Simulation summary

* MnHfF₆ (manganese hafnium fluoride) [Fm3̄m]: r2SCAN+U distance to the convex hull 0.0 meV/atom, mass density 4.15 g/cm3, spin-orbit-corrected formation energy per atom -3.663 eV per atom; vs experiment: density 4.25 g/cm³ (X-ray density, X-ray powder diffraction)
* KGaBr6 [P1]: r2SCAN+rVV10 distance to the convex hull 28 meV/atom, cohesive energy Ec 2.59 eV per atom, mass density 3.64 g/cm3
* C₆H₃N₅ [P2₁/c]: r2SCAN+rVV10 distance to the convex hull 381 meV/atom, cohesive energy Ec 5.27 eV per atom, mass density 1.58 g/cm3
* Ac₂RuO₆ (actinium ruthenium oxide) [P2₁/c]: DFT (r2SCAN) distance to the convex hull 17 meV/atom, cohesive energy Ec 5.92 eV per atom, mass density 7.68 g/cm3, spin-orbit-corrected formation energy per atom -2.543 eV per atom
* FeCu₂GeS₄ [I4̄]: DFT (r2SCAN) distance to the convex hull 0.0 meV/atom, cohesive energy Ec 3.99 eV per atom, mass density 4.32 g/cm3; vs experiment: FeCu2GeS4 (tetragonal, I-42m): density 4.26 g/cm³ (X-ray density)
* Ag₂In₂SnS₆ (silver indium tin sulfide) [C2/m]: DFT (r2SCAN) distance to the convex hull 36 meV/atom, cohesive energy Ec 3.40 eV per atom, mass density 5.21 g/cm3, spin-orbit-corrected formation energy per atom -0.528 eV per atom
* K2CoO3 [Cmcm]: r2SCAN+U distance to the convex hull 33 meV/atom, mass density 3.43 g/cm3
* Na₂Ca₃PuS₆ (sodium calcium plutonium sulfide) [C2/m]: DFT (r2SCAN) distance to the convex hull 17 meV/atom, cohesive energy Ec 4.51 eV per atom, mass density 3.66 g/cm3, spin-orbit-corrected formation energy per atom -2.071 eV per atom
* KEuVSe₄ (potassium europium vanadium selenide) [P2₁/m]: r2SCAN+rVV10 distance to the convex hull 6 meV/atom, cohesive energy Ec 4.14 eV per atom, mass density 4.70 g/cm3
* Mg₂BO₃F [R3̄c]: DFT (r2SCAN) distance to the convex hull 103 meV/atom, cohesive energy Ec 5.72 eV per atom, mass density 1.90 g/cm3
* K6InP3 [P1]: r2SCAN+rVV10 distance to the convex hull 0.0 meV/atom, cohesive energy Ec 2.37 eV per atom, mass density 2.30 g/cm3
* C₁₀H₁₀N₈Ni [P1̄]: r2SCAN+rVV10 distance to the convex hull 283 meV/atom, cohesive energy Ec 4.86 eV per atom, mass density 1.68 g/cm3